Simulation summary

Ba2Pd4Si3 (Cmce) | DFT (r2SCAN) | shortest Pd–Si bond length: 2.48 Å | shortest Ba–Pd bond length: 3.11 Å